First-principles data

crystal, space group, theory, result
Ga₅AlSbAs₅, P2, r2SCAN, volume of the unit cell (12 atoms) 284.8 Å³; volume per atom 23.74 Å³
LuPb2AsO6, P4/mmm, PBEsol, conventional cell volume (10 atoms) 133.7 Å³
C₄H₁₂CuN₂O₆, C2/c, rVV10, unit cell volume 816.8 Å³; number of atoms in the cell 100
C8H6Se2, P21/c, r2SCAN+rVV10, unit-cell volume 382.8 Å³; number of atoms in the cell 32
Rb₂AgCuBr₄Cl₂, I4/mmm, r2SCAN+rVV10, unit cell volume (Z = 2) 545.4 Å³
InGaAl₂Sb₂As₂, Cm, HSE06, volume of the conventional unit cell 435.3 Å³; number of formula units Z 2
SrMgTi₂SnO₈, Cm, rigid-ion Morse (force field), volume of the unit cell (26 atoms) 348.4 Å³
ZnLa₂N₂, I4/mmm, r2SCAN+D3(BJ), unit cell volume 178.1 Å³; number of formula units Z 2; volume per atom 17.81 Å³
Ni15O16, Cmmm, r2SCAN+U, conventional cell volume 578.5 Å³; number of atoms in the cell 62
Ba2CuTeO6, C2/m, AM05, unit cell volume 572.0 Å³; number of formula units Z 4; volume per atom 14.30 Å³
Nb₄HgC₂As, P-6m2, PBEsol, unit-cell volume 117.7 Å³; number of formula units Z 1
MnCoNiCd, F-43m, PET-OMat-S (machine-learned potential), unit cell volume 216.1 Å³; number of atoms in the cell 16
B2 ScAg, Pm-3m, PET-MAD-S 1.6 (machine-learned potential), unit-cell volume (Z = 1) 40.09 Å³
HgTe, F-43m, SOGGA, unit-cell volume (Z = 4) 272.8 Å³; volume per atom 34.11 Å³
COS, R3m, r2SCAN+D3(BJ), conventional cell volume (hexagonal axes) 183.4 Å³; number of atoms in the cell 9
TlPbDyCl₆, P-31c, r2SCAN+rVV10, unit cell volume (Z = 2) 581.8 Å³; volume per atom 32.32 Å³